At the r2SCAN level, La2RuIr3Ga4 (P-4m2) shows a ρλ product along the least favorable axis of 30.0 ×10⁻¹⁶ Ω m². According to optPBE-vdW, Zn2VSe2S2 (C2) (1 + 1 superlattice) has a DOS within ~0.4 eV of EF of 0.311 states/eV per atom, an electron spin polarization in an energy window around EF of 94.51 % and a maximum local spin moment of 1.045 μB. At the HSE06 level, Ti on Al's site in amorphous AlN (mean over sites) (remark: this method failed its lab check in oxides; a learned potential made the glass; the carrier often lies away from the defect) shows a (0/−) CTL above the VBM of 3.25 eV and a (0/−) CTL below the CBM of 0.26 eV. When Ni0.75Pt0.25 (alloy) is measured, the saturation moment per atom is 0.44 μB. At the r2SCAN level, Ni3Pt (P63/mmc) shows a magnetisation μ0M of 0.69 T and a Fermi-level spin polarization of -69 %.